{"formula": "AgZn₂GaS₄", "sg": "Pmn2₁", "xc": "PBEsol", "unit cell volume (Z = 2) [Å³]": 321.3, "volume per atom [Å³]": 20.08}
{"formula": "Si₃H(NH₂)NCl₇", "sg": "P1", "xc": "r2SCAN+D4", "unit cell volume [Å³]": 330.2, "number of atoms in the cell": 15}
{"formula": "Mg₂SSe", "sg": "P4̄m2", "xc": "PET-MAD-S 1.6 (machine-learned potential)", "unit cell volume (4 atoms) [Å³]": 97.95}
{"formula": "GeSSe", "sg": "P3m1", "xc": "PBE+D3(BJ)", "unit cell volume (6 atoms) [Å³]": 124.7}
{"formula": "BaGa4Se7", "sg": "Pc", "xc": "revTPSS", "unit cell volume (24 atoms) [Å³]": 639.6, "volume per atom [Å³]": 26.65}
{"formula": "CdZn₉", "sg": "Amm2", "xc": "r2SCAN", "unit cell volume [Å³]": 299.2, "number of formula units Z": 2}
{"formula": "HfSe", "sg": "P4/nmm", "xc": "BEEF-vdW", "unit cell volume [Å³]": 83.49, "number of formula units Z": 2, "volume per atom [Å³]": 20.87}
{"formula": "ZnIn₂GeO₆", "sg": "P6̄m2", "xc": "LDA", "unit cell volume (10 atoms) [Å³]": 116.2}
{"formula": "Be₂AlB₂", "sg": "Pmma", "xc": "r2SCAN", "unit cell volume (10 atoms) [Å³]": 82.20, "volume per atom [Å³]": 8.220}
{"formula": "Co₃IrSi₂", "sg": "Pmc2₁", "xc": "r2SCAN", "unit cell volume [Å³]": 137.3, "number of atoms in the cell": 12, "volume per atom [Å³]": 11.44}
{"formula": "ScInN₂", "sg": "P4/mmm", "xc": "RPBE", "unit cell volume (4 atoms) [Å³]": 50.05}
{"formula": "Pt2Al3", "sg": "P-3m1", "xc": "MACE-MPA-0 (machine-learned potential)", "unit cell volume (Z = 1) [Å³]": 80.80}
{"formula": "Ge₃Si₂", "sg": "R3̄m", "xc": "GFN1-xTB (tight binding)", "unit cell volume (hexagonal axes) [Å³]": 702.3, "number of atoms in the cell": 30, "volume per atom [Å³]": 23.41}
{"formula": "ScTiSbO6", "sg": "P21/c", "xc": "r2SCAN+rVV10", "unit cell volume (Z = 4) [Å³]": 400.3}
{"formula": "W2Be2C3", "sg": "P-6m2", "xc": "r2SCAN", "unit cell volume (14 atoms) [Å³]": 122.2}
{"formula": "PbGe₂Si₅", "sg": "I4̄2m", "xc": "vdW-DF-C09", "unit cell volume [Å³]": 373.5, "number of formula units Z": 2, "volume per atom [Å³]": 23.34}
{"formula": "MgZrF6", "sg": "R-3", "xc": "PET-MAD-S 1.6 (machine-learned potential)", "unit cell volume (hexagonal axes, 24 atoms) [Å³]": 352.4}
{"formula": "SrCa₂YbSb₂O", "sg": "I4mm", "xc": "r2SCAN+rVV10", "unit cell volume [Å³]": 366.2, "number of formula units Z": 2, "volume per atom [Å³]": 26.16}
{"formula": "Ho₂CoIn₈", "sg": "P4/mmm", "xc": "PBE", "unit cell volume [Å³]": 257.1, "number of formula units Z": 1, "volume per atom [Å³]": 23.37}
{"formula": "Cu2CdSiS4", "sg": "Pmn21", "xc": "HSE06", "unit cell volume (16 atoms) [Å³]": 311.8}
{"formula": "Cu₂HfTe₃", "sg": "C2/m", "xc": "r2SCAN+rVV10", "unit cell volume (24 atoms) [Å³]": 593.8}
{"formula": "Sn₃HfO₈", "sg": "C2/m", "xc": "PET-OMat-S (machine-learned potential)", "unit cell volume (24 atoms) [Å³]": 303.7}
{"formula": "ScAgAl", "sg": "Amm2", "xc": "PBEsol", "remark": "doubtful: it relaxed to a cell whose proportions differ from the given one's by over 8%", "unit cell volume [Å³]": 110.0, "number of formula units Z": 2, "volume per atom [Å³]": 18.33}
{"formula": "CaSc₂FeSe₆", "sg": "R3̄", "xc": "r2SCAN", "unit cell volume (hexagonal axes, Z = 3) [Å³]": 739.6}